First-principles data

## hexagonal Ta5N6(0001)/cubic Ca(111)
r2SCAN+rVV10 results
separation work: 2.31 J/m2
smallest cross-interface atomic separation: 2.33 Å
junction contact potential: 0.84 eV

## MgHfN2 in #166
HSE results
calculated direct gap E_g^dir: 3.47 eV
calculated SOC-corrected band gap: 2.14 eV
calculated lowest direct energy gap with spin–orbit effects: 3.36 eV

## Sc3Ti in #194
r²SCAN results
CIELAB lightness L*: 79
a* value: 1
CIELAB yellow-blue coordinate b*: -2
C* value in CIELAB color space: 2

## Ta2AlC MAX phase in #194
GGA-PBE results
a-axis length: 3.093 Å
unit-cell edge length c: 13.960 Å
measured: a = 3.07, c = 13.8 Å (MAX phase)